MACE-MPA-0 (machine-learned potential) run on orthorhombic GeSn2SiO8 [Cmm2, #35] finished: unit cell volume = 254.9 Å³, number of formula units Z = 2
SevenNet-l3i5 (machine-learned potential) run on Ca6MgCd3InGa [I4mm] finished: unit cell volume (24 atoms) = 683.1 Å³, volume per atom = 28.46 Å³